Calculated properties

Calculations on PdCoLaSb₂ (P4/nmm, #129) with DFT-LDA yield a near-Fermi-level density of states (DOS, window half-width ≈ 0.2 eV) of 0.493 states/eV per atom.

With MS-B86bl, we obtain for Ge₂SnTe₄ (C2/m, #12) ((001) plane strained biaxially by -0.8%) a near-Fermi-level density of states (DOS, window half-width ≈ 0.2 eV) of 0.398 states/eV per atom.

With DFT (r2SCAN), we obtain for NbZr₄CN₄ (R3m, #160) ((0001) plane strained biaxially by +1.2%) (remark: doubtful: the k-mesh, or the interpolation on it, may be too coarse) a near-Fermi-level density of states (DOS, window half-width ≈ 0.2 eV) of 0.319 states/eV per atom.

Calculations on MnTaVGe (F4̄3m, #216) (in the unit cell of VCrMnGe) with DFT (r2SCAN) (remark: doubtful: the cells may be in different spin or electronic states, so their differences needn't come from the stated change) yield a near-Fermi-level density of states (DOS, window half-width ≈ 0.2 eV) of 0.521 states/eV per atom and a Fermi velocity averaged over the Fermi surface of 2.325 10⁵ m/s.

Calculations on Mo₆N (P3̄1m, #162) with hybrid DFT (HSE06) yield a near-Fermi-level density of states (DOS, window half-width ≈ 0.2 eV) of 0.607 states/eV per atom.

Calculations on Rh₂Re (Cmcm, #63) (at 5 GPa) with DFT (PBEsol) yield a near-Fermi-level density of states (DOS, window half-width ≈ 0.2 eV) of 0.617 states/eV per atom.

Calculations on TaZr3C2N2 (Cmmm) with DFT (PBEsol) yield a near-Fermi-level density of states (DOS, window half-width ≈ 0.2 eV) of 0.292 states/eV per atom, a G_Hill of 185.8 GPa, a Hill Young's modulus EH of 456.1 GPa, a polycrystalline Poisson's ratio ν (Hill average) of 0.227, an aggregate compressional wave velocity VP of 7.680 km s⁻¹ and an isotropic aggregate VS of 4.563 km s⁻¹.

Calculations on GaBSbAs (Pmm2, #25) with DFT (r2SCAN) yield a near-Fermi-level density of states (DOS, window half-width ≈ 0.2 eV) of 0.028 states/eV per atom.

With LDA+SOC, we obtain for W₂TaN₃ (P4/mmm, #123) a near-Fermi-level density of states (DOS, window half-width ≈ 0.2 eV) of 0.234 states/eV per atom.

Calculations on ScAu4Sn (P6/mmm) (on the lattice of YAu4Sn) with DFT (PBEsol) yield a near-Fermi-level density of states (DOS, window half-width ≈ 0.2 eV) of 0.452 states/eV per atom.

Calculations on Lu₃O (P6₃/mcm, #193) (in the unit cell of Sc₃O) with HSE12s+SOC yield a near-Fermi-level density of states (DOS, window half-width ≈ 0.2 eV) of 0.695 states/eV per atom.

Calculations on PtPd2Au (P4/mmm) with WC yield a near-Fermi-level density of states (DOS, window half-width ≈ 0.2 eV) of 1.531 states/eV per atom and a Fermi velocity averaged over the Fermi surface of 2.655 10⁵ m/s.